SrHfN2 in I-42d | r2SCAN | average Bader charge of Sr 1.49 e | average Bader charge of Hf 2.25 e | average Bader charge of N -1.87 e
intermetallic CaMg₂ in P6₃/mmc | r2SCAN | average Bader charge of Ca 1.25 e | average Bader charge of Mg -0.63 e
BaAgIrF₆ (barium silver iridium fluoride) in P312 | r2SCAN | average Bader charge of Ag 0.78 e | average Bader charge of Ba 1.77 e | average Bader charge of Ir 1.73 e | average Bader charge of F -0.71 e
intermetallic Pd₂CuZn₃Ga₃ in P6̄2m | r2SCAN | average Bader charge of Pd -0.67 e | average Bader charge of Cu -0.40 e | average Bader charge of Zn 0.28 e | average Bader charge of Ga 0.29 e
TlSr₂TaO₆ (thallium strontium tantalum oxide) in P2₁/c | r2SCAN | average Bader charge of Tl 1.64 e | average Bader charge of Sr 1.63 e | average Bader charge of Ta 2.98 e | average Bader charge of O -1.31 e
Hg₃RuF₆ (mercury ruthenium fluoride) in P3̄1m | r2SCAN | average Bader charge of Hg 0.35 e | average Bader charge of Ru 2.49 e | average Bader charge of F -0.59 e
C₂₄H₂₀FeN₁₀O₂ in P1̄ | r2SCAN+rVV10 | average Bader charge of Fe 1.60 e | average Bader charge of C 0.47 e | average Bader charge of O -1.29 e | average Bader charge of N -1.41 e | average Bader charge of H 0.19 e
NiCoV4O12 in P1 | r2SCAN+U | average Bader charge of Ni 1.44 e | average Bader charge of Co 1.52 e | average Bader charge of V 2.31 e | average Bader charge of O -1.02 e
intermetallic Ta₆NbPt in Amm2 | r2SCAN | average Bader charge of Ta 0.23 e | average Bader charge of Nb 0.50 e | average Bader charge of Pt -1.89 e
AlTa3Te6 in Pnma | r2SCAN+rVV10 | average Bader charge of Al 1.23 e | average Bader charge of Ta 1.07 e | average Bader charge of Te -0.74 e
RhTiF₆ (rhodium titanium fluoride) in P1̄ | r2SCAN+U | average Bader charge of Rh 1.41 e | average Bader charge of Ti 2.56 e | average Bader charge of F -0.66 e
intermetallic CaMg₆In₄ in P6̄m2 | r2SCAN | average Bader charge of Ca 1.40 e | average Bader charge of Mg 1.38 e | average Bader charge of In -2.42 e
HfTi2NiRh2Al3 in Amm2 | r2SCAN | average Bader charge of Hf 1.52 e | average Bader charge of Ti 1.41 e | average Bader charge of Ni -3.06 e | average Bader charge of Rh -2.56 e | average Bader charge of Al 1.28 e
HgCrMoF₆ (mercury chromium molybdenum fluoride) in P3̄1c | r2SCAN+U | average Bader charge of Hg 0.05 e | average Bader charge of Cr 2.04 e | average Bader charge of Mo 2.18 e | average Bader charge of F -0.71 e
ScHf₂N₂ (scandium hafnium nitride) in Immm | r2SCAN | average Bader charge of Sc 1.53 e | average Bader charge of Hf 1.27 e | average Bader charge of N -2.03 e
intermetallic Y₂NiAl₃ in P6₃/mmc | r2SCAN | average Bader charge of Y 1.42 e | average Bader charge of Ni -1.67 e | average Bader charge of Al -0.39 e
intermetallic SrCa₂Al₄ in Immm | r2SCAN | average Bader charge of Sr 1.30 e | average Bader charge of Ca 1.32 e | average Bader charge of Al -0.98 e
MgBaTe₂O₇ in Ama2 | r2SCAN | average Bader charge of Ba 1.68 e | average Bader charge of Mg 1.76 e | average Bader charge of Te 2.87 e | average Bader charge of O -1.31 e
intermetallic V₂RhIr in P4/mmm | r2SCAN | average Bader charge of V 1.12 e | average Bader charge of Rh -0.89 e | average Bader charge of Ir -1.36 e
C₆H₁₈O₈P₂Zn in C2/c | r2SCAN+rVV10 | average Bader charge of Zn 1.42 e | average Bader charge of H 0.23 e | average Bader charge of C -0.21 e | average Bader charge of P 3.65 e | average Bader charge of O -1.45 e
intermetallic SrNiZn₂Ga in P4/mmm | r2SCAN | average Bader charge of Sr 1.33 e | average Bader charge of Ni -0.70 e | average Bader charge of Zn -0.18 e | average Bader charge of Ga -0.26 e
ordered ZrAs₀.₂₅P₀.₇₅ in R3̄m | r2SCAN | average Bader charge of Zr 1.73 e | average Bader charge of As -1.56 e | average Bader charge of P -1.78 e
ordered ScHf₀.₂₅Zr₀.₇₅ in C2/m | r2SCAN | average Bader charge of Sc 0.99 e | average Bader charge of Hf -1.47 e | average Bader charge of Zr -0.83 e
C7H7IO2 in P21 | r2SCAN+rVV10 | average Bader charge of C 0.27 e | average Bader charge of H 0.05 e | average Bader charge of O -1.19 e | average Bader charge of I 0.18 e
Tl₄PaNp₃O₁₂ (thallium protactinium neptunium oxide) in R3̄ | r2SCAN+U | average Bader charge of Tl 0.75 e | average Bader charge of Pa 2.97 e | average Bader charge of Np 2.71 e | average Bader charge of O -1.18 e
PaLiPN in P4/nmm | r2SCAN | average Bader charge of Li 0.85 e | average Bader charge of Pa 2.41 e | average Bader charge of P -1.76 e | average Bader charge of N -1.50 e
MnHf₄N₅ (manganese hafnium nitride) in I4/m | r2SCAN | average Bader charge of Mn 1.25 e | average Bader charge of Hf 2.13 e | average Bader charge of N -1.96 e
Sr2GaGeN in P21/m | r2SCAN | average Bader charge of Sr 1.43 e | average Bader charge of Ga 0.30 e | average Bader charge of Ge -1.34 e | average Bader charge of N -1.81 e
intermetallic Ca₃Cu₃Ag in C2/m | r2SCAN | average Bader charge of Ca 1.33 e | average Bader charge of Cu -1.04 e | average Bader charge of Ag -0.86 e
HfS₃ (hafnium sulfide) in Cmcm | r2SCAN+rVV10 | average Bader charge of Hf 2.18 e | average Bader charge of S -0.73 e
Sc6AsO12 in R-3 | r2SCAN | average Bader charge of Sc 2.11 e | average Bader charge of As 2.88 e | average Bader charge of O -1.30 e
BaAu10In in Pmmm | r2SCAN | average Bader charge of Ba 1.43 e | average Bader charge of Au -0.22 e | average Bader charge of In 0.74 e